Simulation summary

La2Cs2TeS3 (space group P3m1, no. 156)
functional: r2SCAN+rVV10
formation energy: -2.07 eV atom⁻¹

Ta2Ag3K3Se8 (space group C2/c, no. 15)
functional: r2SCAN+rVV10
B/G ratio: 2.57
compressional wave velocity: 2.46 km s⁻¹
shear wave velocity: 1.24 km s⁻¹
average sound velocity: 1.39 km s⁻¹
Debye temperature: 134 K
minimum lattice thermal conductivity: 0.29 W m⁻¹ K⁻¹

AgFeY3 (space group P2_1/m, no. 11)
functional: r2SCAN
elastic stiffness constant C44: 31.9 GPa
elastic stiffness constant C55: 17.5 GPa
elastic stiffness constant C66: 25.6 GPa
elastic stiffness constant C15: -7.5 GPa
elastic stiffness constant C25: 0.4 GPa
elastic stiffness constant C35: 6.2 GPa

Ni2CoMo (space group Cmcm, no. 63)
functional: MACE-MPA-0 (machine-learned potential)
lowest zone-center optical phonon frequency (negative if imaginary): 115.3 1/cm

RuTiLiSb (space group F-43m, no. 216)
functional: RPA@r2SCAN
formation energy: -0.61 eV atom⁻¹

PtY3O (space group Cmcm, no. 63)
functional: r2SCAN
N_4d(E_F) of Y in states/(eV·Y atom): 0.89
N_5d(E_F) of Pt in states/(eV·Pt atom): 0.17
N_2p(E_F) of O in states/(eV·O atom): 0.029

Ga6ZrSc5 (space group Cmmm, no. 65)
functional: r2SCAN
g(E_F): 0.52 per eV per atom

Ca3LaMn2Ir2O12 (space group P1)
functional: r2SCAN+U
g(E_F): 0.26 per eV per atom

Na2MoO6Se (space group P2_13, no. 198)
functional: r2SCAN
molybdenum 4d occupation number per atom: 3.4
molybdenum 4d band centre (filled states only, valence band top at zero): -3.47 eV
selenium 4p occupation number per atom: 2.1
selenium 4p band centre (filled states only, valence band top at zero): -4.34 eV
oxygen 2p occupation number per atom: 4.8
oxygen 2p band centre (filled states only, valence band top at zero): -1.93 eV

hexagonal GaN, Fe-on-Ga substitution next to a C-on-Ga substitution
functional: r2SCAN
(2+/1+) double donor level above the valence band: 0.13 eV
(1+/0) donor level above the valence band: 1.71 eV

AlLaO3, H diffusing interstitially, rhombohedral, 1+ charge state
functional: RPA+ on r2SCAN's orbitals
remark: this method missed its lab check
E_mig for diffusion in three dimensions: 0.22 eV

Au2Cs4Te (space group I-42d, no. 122)
functional: r2SCAN
tellurium 5p occupation number per atom: 5.3
tellurium 5p band centre (filled states only, valence band top at zero): -0.15 eV

Os4PrSb12 (space group Im-3, no. 204)
functional: r2SCAN
imaginary part of the dielectric constant due to interband transitions at 0.5 eV: 8.0
imaginary part of the dielectric constant due to interband transitions at 0.75 eV: 2.2
imaginary part of the dielectric constant due to interband transitions at 1 eV: 3.3
imaginary part of the dielectric constant due to interband transitions at 1.25 eV: 19
imaginary part of the dielectric constant due to interband transitions at 1.5 eV: 17
imaginary part of the dielectric constant due to interband transitions at 2 eV: 16

Pu3NpRb4S8 (space group R-3m, no. 166)
functional: r2SCAN+rVV10
Np–S nearest-neighbor distance: 2.82 Å
Pu–S nearest-neighbor distance: 2.82 Å
Rb–S nearest-neighbor distance: 3.33 Å

In4YLa (space group Pmma, no. 51)
functional: r2SCAN
volume: 27.1 Å^3/atom

Ga2InP3 (space group P-4m2, no. 115), B-on-Ga substitution (site 2 of 2), substitution level 1/16
functional: r2SCAN
lattice parameter a: 3.925 Å
c lattice constant: 16.80 Å
average nearest-neighbor distance at the 4-coordinate dopant site: 2.090 Å
ΔV_atom/V_atom: -1.978 %